Cu3ErBa2O6 (P4/mmm) by r²SCAN+U -> volume of the conventional unit cell (12 atoms) 175.0 Å³, volume per atom 14.58 Å³
Ni2KAs2 (I4/mmm) by r²SCAN+rVV10 -> unit-cell volume 195.4 Å³, number of atoms in the cell 10
Al3InB2As6 (P3m1) by GGA-PBEsol -> unit cell volume 244.6 Å³, number of formula units Z 1, volume per atom 20.38 Å³
Al10TaNb (P312) by PET-OMat-S (machine-learned potential) -> volume of the unit cell 195.7 Å³, number of formula units Z 1, volume per atom 16.31 Å³